Calculated properties

lithium yttrium nickel germanide LiYNi2Ge2 (P-3m1) by r2SCAN meta-GGA => total magnetization 0.00 μB per formula unit
Na4RuIrO6 (C2) by vdW-DF-cx (remark: another spin order may be lower) => net moment 3.0 μB/formula unit